Computed values

Compound  Symmetry  Functional  Remark  Total magnetic moment per formula unit [μB]
FePdCu₂  P4mm  LDA  another spin order may be lower  2.96
TaFeAs  Pnma  PBE  -  0.00
CoFe3Rh2O9  P63/mcm  r2SCAN+U  the magnetic order is undecided  3.0
LuB2C  Pbam  r2SCAN  -  0.00
Ba₂CrMoO₆  I4/mmm  r2SCAN+U  -  0.00
Sc₂ZrTiAu₈  I4/mmm  HSE06  another spin order may be lower  1.08
KCu11(PO4)4  Cm  r2SCANh  -  0.00
Li3Nb7O19  P63/m  r2SCAN+rVV10  -  0.00
Co₂CrGa  Fm-3m  AM05  -  3.02
BiPtI  P4/nmm  r2SCAN+D4  -  0.00
Bi₂InTe₃Cl₃  R3  r2SCAN+rVV10  -  0.00
LaAuPbO  P4/nmm  optB86b-vdW  -  0.00